Within DFT (r2SCAN), HfTi2PdN in P4/mmm is found to have an E_hull of 62 meV/atom, an E_coh of 6.01 eV atom⁻¹, a density of states at the Fermi level of 0.47 per eV per atom, an unenhanced Sommerfeld coefficient γ of 5.50 mJ/(mol K²), a calculated density of 8.91 g/cm3 and a heat of formation with spin-orbit effects included of -1.087 eV atom⁻¹.
Within DFT (LDA), Sr2Ge in Fm-3m is found to have a minimum optical phonon frequency ω_min at the Γ point (imaginary modes negative) of 120.4 1/cm, a mean linear expansion coefficient α at room temperature of 14.44 10⁻⁶/K, a heat-capacity-weighted average of the mode Grüneisen parameters at room temperature of 1.204, an isobaric heat capacity C_p at room temperature of 74.37 J/(mol K) and an entropy at 298.15 K of 132.81 J/(mol K).
Pt5NiCu4 in P4/mmm was studied in PBEsol+DMFT, where its Sommerfeld constant equals 41.16 mJ/(mol K²).
Within PBEsol+DMFT, Co6In2SnSb in P-6m2 is found to have a Sommerfeld constant of 128.1 mJ/(mol K²).
B3PAsSb in P3m1 was studied in DFT (r2SCAN), where its minimum optical phonon frequency ω_min at the Γ point (imaginary modes negative) equals 107.5 1/cm, its mean linear expansion coefficient α at room temperature equals 4.148 10⁻⁶/K, its basal-plane linear expansion coefficient α_⊥ at room temperature equals 4.364 10⁻⁶/K, its CTE ∥ c at room temperature equals 3.717 10⁻⁶/K, its heat-capacity-weighted average of the mode Grüneisen parameters at room temperature equals 0.844 and its isobaric heat capacity C_p at room temperature equals 102.54 J/(mol K).
Within PBEsol+DMFT, V3MoSe2Te6 in P3m1 is found to have a Sommerfeld constant of 59.20 mJ/(mol K²).
Within DFT (r2SCAN), Sc2Cr2Co15 in R-3m is found to have an E_hull of 64 meV/atom, an E_coh of 4.55 eV atom⁻¹, a density of states at the Fermi level of 0.88 per eV per atom, an unenhanced Sommerfeld coefficient γ of 39.5 mJ/(mol K²) and a calculated density of 7.63 g/cm3.
KAgV2Te2O12 in Cc was studied in r2SCAN+U, harmonic, at constant volume, where its r2SCAN+U harmonic constant-volume heat capacity at 298 K equals 335 J/(mol K).